First-principles data

Compound	Symmetry	Functional	Result
Y$_{3}$Ru$_{3}$InGa$_{8}$	Pm$\bar{3}$m, No. 221	DFT-r2SCAN	shear modulus G 65.9 GPa; elastic modulus 167 GPa; Poisson's ratio 0.27; calculated density 7.80 g/cm3; bulk modulus (K) 121 GPa; universal elastic anisotropy index 0.24
Li$_{4}$LuSc$_{3}$C$_{2}$O$_{4}$	R$\bar{3}$m, No. 166	DFT-r2SCAN	shear modulus G 102 GPa; elastic modulus 244 GPa
La$_{2}$MnSb$_{4}$	P$\bar{4}$m2, No. 115	r²SCAN+rVV10	shear modulus G 30.0 GPa; elastic modulus 77.0 GPa; Poisson's ratio 0.29; calculated density 6.68 g/cm3; bulk modulus (K) 56.9 GPa; universal elastic anisotropy index 1.2
K$_{3}$NaSn$_{3}$Se$_{8}$	P4/nbm, No. 125	r²SCAN+rVV10	shear modulus G 11 GPa; elastic modulus 27 GPa